formula	space group	functional	theoretical least direct gap [eV]
TlAlO2	R-3c	DFT-HSE06	3.67
AgZn4Te4Br	R3m	DFT-HSE06	1.94